Bi2C3Ti4 [P-3m1] was studied in r2SCAN, where its net moment per formula unit equals 0.00 μB.
Within r2SCAN, TmPtScO5 [Pbam] (remark: 4f moments left out) is found to have a net moment per formula unit of 0.00 μB.
Within r2SCAN, Ca2KPt2 [I4/mmm] is found to have a net moment per formula unit of 0.00 μB.
B4ErIr4 [P42/n] was studied in PBE (remark: 4f moments left out), where its net moment per formula unit equals 0.00 μB.
Fe2MnSn [Fm-3m] was studied in r2SCAN (remark: not the ground state), where its net moment per formula unit equals 8.00 μB.
Within r2SCAN+U, NiO6PdPt2 [Immm] (remark: the magnetic order is undecided) is found to have a net moment per formula unit of 1.0 μB.
Within WC, AlCrHfRu [F-43m] (remark: doubtful: the k-mesh, or the interpolation on it, may be too coarse) is found to have a net moment per formula unit of 2.99 μB.
ErRbTe2 [R-3m] was studied in r2SCAN (remark: other calculations of this phase find no net moment), where its net moment per formula unit equals 2.87 μB.
Co4FeNi8 [C2/m] was studied in PBEsol, where its net moment per formula unit equals 14.31 μB.
Cl4Fe2O [P-1] was studied in r2SCAN+U+rVV10, where its net moment per formula unit equals 0.00 μB.
BiMg16N24Sb7 [Pm] was studied in r2SCANh, where its net moment per formula unit equals 0.00 μB.
Co3Cr4(PO4)6 [P-1] was studied in r2SCAN+U, where its net moment per formula unit equals 0.00 μB.
AlLa2Ru2 [Immm] was studied in r2SCAN, where its net moment per formula unit equals 0.00 μB.
HIr3Zr5 [P63/mcm] was studied in r2SCAN, where its net moment per formula unit equals 0.00 μB.
Within r2SCAN, AlGaNi8 [R-3m] is found to have a net moment per formula unit of 3.33 μB.
Co4NbW2 [I4mm] was studied in PBEsol (remark: another spin order may be lower), where its net moment per formula unit equals 3.61 μB.